[WC] Ni5SbTi in P4/mmm: volume of the conventional unit cell = 92.14 Å³, number of formula units Z = 1
[DFT (r2SCAN)] As7Ca2Ir8La2P in I4mm: unit cell volume = 765.1 Å³, number of atoms in the cell = 40
[DFT (PBE)] CePa3 in Pm-3m: unit cell volume = 101.8 Å³, number of atoms in the cell = 4
[DFT (r2SCAN)] CrIrO6 in R-3: volume of the conventional unit cell (hexagonal axes) = 251.5 Å³, number of formula units Z = 3
[MACE-MPA-0+D3(BJ) (machine-learned potential)] SSeSn in P2/m: unit cell volume (Z = 2) = 143.0 Å³
[r2SCAN+rVV10] Li2S4SiZn in Pmn2_1: unit cell volume (16 atoms) = 304.6 Å³, volume per atom = 19.04 Å³
[PET-OMAD-S (machine-learned potential)] PtSeTe in P3m1: cell volume V (3 atoms) = 65.92 Å³, volume per atom = 21.97 Å³
[PET-OMAD-S (machine-learned potential)] Al2Ge2SrZr in Imm2: unit cell volume (Z = 2) = 248.2 Å³
[PET-OMat-S (machine-learned potential)] Chevrel phase CaMo6S8: unit cell volume (hexagonal axes) = 842.8 Å³, number of formula units Z = 3
[DFT (PBEsol)] BaSrAg2PAs in Imm2: cell volume = 591.5 Å³, number of atoms in the cell = 24
[optB86b-vdW] hexagonal close-packed platinum: unit cell volume = 31.00 Å³, number of atoms in the cell = 2
[r2SCAN+U] ferric oxide in P4_2/m: volume of the conventional unit cell (20 atoms) = 318.2 Å³, volume per atom = 15.91 Å³
[DFT (PBE)] SiSn in P6_3mc: cell volume (4 atoms) = 111.6 Å³, volume per atom = 27.90 Å³
[DFT (PBEsol)] Ir3Mn in Cmcm: conventional cell volume (16 atoms) = 213.5 Å³
[PET-OMAD-S (machine-learned potential)] PbSi3 in Pmmn: unit cell volume (Z = 2) = 193.3 Å³
[DFT (PBEsol)] CrMoN4V2 in P-3m1: unit cell volume (Z = 1) = 68.79 Å³, volume per atom = 8.598 Å³
[DFT (r2SCAN)] C4GaV8 in C2/m: unit cell volume = 289.4 Å³, number of atoms in the cell = 26
[DFT (r2SCAN)] HfN4Si2 in Cc: volume of the conventional unit cell = 686.0 Å³, number of atoms in the cell = 56, volume per atom = 12.25 Å³
[r2SCAN+rVV10] BGaNP in Amm2: cell volume = 376.6 Å³, number of atoms in the cell = 24
[DFT-LDA] GeNH6F in R3m: volume of the conventional unit cell (hexagonal axes, 27 atoms) = 257.1 Å³, volume per atom = 9.521 Å³
[GFN1-xTB (tight binding)] In3GaN4 in P-43m: conventional cell volume = 128.4 Å³, number of formula units Z = 1
[DFT (PBEsol)] Fe9PtPd2 in Cmmm: volume of the unit cell (Z = 2) = 296.3 Å³
[DFT (r2SCAN)] CsN12Si6Ta2W in P-62m: unit-cell volume (Z = 1) = 284.2 Å³
[MACE-MPA-0 (machine-learned potential)] Ge3Si5 in Pm: conventional cell volume = 171.1 Å³, number of formula units Z = 1
[DFT (r2SCAN)] TlFe3Te3 in P21/m: unit cell volume (Z = 2) = 340.9 Å³, volume per atom = 24.35 Å³
[PET-OMat-S (machine-learned potential)] CuMo2Ti2 in I4/mmm: volume of the unit cell = 153.3 Å³, number of atoms in the cell = 10, volume per atom = 15.33 Å³
[DFT (PBEsol)] Br6In2KLu in R3: conventional cell volume (hexagonal axes) = 1085 Å³, number of atoms in the cell = 30
[DFT (PBE)] AlK3O4Sr in C2: unit cell volume (Z = 2) = 395.3 Å³, volume per atom = 21.96 Å³
[r2SCAN+D3(BJ)] Mo3ReS6Se2 in P3m1: volume of the conventional unit cell (12 atoms) = 220.1 Å³
[DFT (r2SCAN)] Ba3HfSb6Zr2 in C2/m: volume of the unit cell = 781.5 Å³, number of formula units Z = 2
[PET-OMAD-S (machine-learned potential)] Cs4Rb2PAs in P-6m2: cell volume V (8 atoms) = 343.3 Å³
[DFT (r2SCAN)] Ca3Zn4Sn4 in Immm: conventional cell volume (22 atoms) = 510.2 Å³